First-principles data

Compound  Symmetry  Functional  Fermi-level DOS projected onto V 3d orbitals (per eV per V atom)  Fermi-level DOS projected onto Mo 4d orbitals (per eV per Mo atom)  Fermi-level DOS projected onto Al 3p orbitals (per eV per Al atom)
V6MoAl  Pm-3  r2SCAN  1.02  0.43  0.10